DFT results

Within SevenNet-0 (machine-learned potential), Fe7Pt8Pd (Cmmm) is found to have a conventional cell volume (32 atoms) of 448.9 Å³.
Within HSE, CrInCs2I5Cl (No. 107) (remark: not the ground state) is found to have a unit cell volume of 842.1 Å³ and a number of atoms in the cell of 20.
TiGe2O6 (R3) was studied in r2SCAN+rVV10, where its unit cell volume (hexagonal axes, Z = 3) equals 279.2 Å³ and its volume per atom equals 10.34 Å³.
Cu2Al2CrSe5 (C2) was studied in r2SCAN+rVV10, where its unit-cell volume equals 433.6 Å³ and its number of formula units Z equals 2.
AgCaAs (No. 189) was studied in AM05, where its volume of the unit cell (Z = 3) equals 186.0 Å³.
BaAu2Sn2 (I4/mmm) was studied in r2SCAN+SOC, where its unit cell volume equals 262.8 Å³ and its number of formula units Z equals 2.
Within r²SCAN, SnKP (No. 194) is found to have a volume of the unit cell of 189.6 Å³ and a number of formula units Z of 2.
Within GFN1-xTB (tight binding), Ti3WSSe7 (No. 156) (remark: doubtful: it relaxed to a cell whose proportions differ from the given one's by over 8%) is found to have a cell volume (12 atoms) of 224.7 Å³ and a volume per atom of 18.72 Å³.
AlBeB (No. 216) was studied in HSE, where its cell volume V (12 atoms) equals 120.6 Å³.
Ge3Sb4 (No. 215) was studied in r2SCAN+D4, where its volume of the unit cell equals 204.0 Å³, its number of atoms in the cell equals 7 and its volume per atom equals 29.14 Å³.
SnMnIn (No. 129) was studied in HSE, where its unit cell volume equals 139.7 Å³ and its number of atoms in the cell equals 6.
GaCo2Nb2Sb (No. 122) was studied in GGA-PBEsol, where its cell volume equals 385.2 Å³, its number of atoms in the cell equals 24 and its volume per atom equals 16.05 Å³.
Within LDA, VTaSe5 (No. 6) is found to have a volume of the conventional unit cell of 171.3 Å³ and a number of atoms in the cell of 7.
PbCdSTe (No. 160) was studied in PET-OMAD-S (machine-learned potential), where its volume of the conventional unit cell (hexagonal axes) equals 313.2 Å³, its number of formula units Z equals 3 and its volume per atom equals 26.10 Å³.
CuPtO2 (No. 166) was studied in r²SCAN, where its unit cell volume (hexagonal axes) equals 132.3 Å³ and its number of atoms in the cell equals 12.
Within GGA-PBEsol, AlMn2W (No. 225) is found to have a unit cell volume of 199.7 Å³, a number of formula units Z of 4 and a volume per atom of 12.48 Å³.
Pd3LaS4 (No. 223) was studied in r²SCAN, where its volume of the unit cell (16 atoms) equals 309.9 Å³.
Ar (Pm-3n) was studied in r2SCAN+D3(BJ), where its unit-cell volume (8 atoms) equals 317.1 Å³.
Within r²SCAN, YAg2NaCl6 (No. 146) is found to have a unit cell volume (hexagonal axes, 30 atoms) of 758.4 Å³.
Within PBE+D3(BJ), SnHfSe4 (No. 10) is found to have a unit cell volume (6 atoms) of 150.9 Å³.
UB2 (No. 191) was studied in rVV10, where its unit-cell volume (3 atoms) equals 34.05 Å³ and its volume per atom equals 11.35 Å³.
Au6TiZr2Hf3 (No. 35) was studied in HSE, where its volume of the conventional unit cell (24 atoms) equals 458.6 Å³ and its volume per atom equals 19.11 Å³.
CsO (No. 71) was studied in GGA-PBE, where its cell volume V (8 atoms) equals 227.8 Å³.
AlB3N2P2 (No. 25) was studied in rev-vdW-DF2, where its cell volume V equals 104.4 Å³ and its number of formula units Z equals 1.
Al2Ga2NAs3 (No. 156) was studied in r²SCAN, where its unit-cell volume (8 atoms) equals 155.1 Å³.
Within PET-OMat-S+D3(BJ) (machine-learned potential), 3R-WS2 (R3m) is found to have a unit cell volume (hexagonal axes, Z = 3) of 158.7 Å³ and a volume per atom of 17.63 Å³.
Within r2SCAN+rVV10, Ti3Pb (Cmcm) is found to have a unit cell volume of 291.2 Å³ and a number of atoms in the cell of 16.
Within SCAN, Al2Hg2MgBa (No. 164) is found to have a unit cell volume of 145.4 Å³, a number of formula units Z of 1 and a volume per atom of 24.23 Å³.
Within r2SCAN+rVV10, RhNiAs6 (No. 12) is found to have a unit cell volume (32 atoms) of 592.0 Å³.
Within r²SCAN, Ta2SrSi4O14 (No. 35) is found to have a unit-cell volume (84 atoms) of 1206 Å³.
Mn2CuNiIn8 (P422) was studied in MACE-MPA-0 (machine-learned potential), where its unit-cell volume (Z = 1) equals 244.2 Å³.
Within GFN1-xTB (tight binding), Mo2W2Se7Te (No. 156) (remark: doubtful: it relaxed to a cell whose proportions differ from the given one's by over 8%) is found to have a volume of the unit cell (12 atoms) of 232.1 Å³.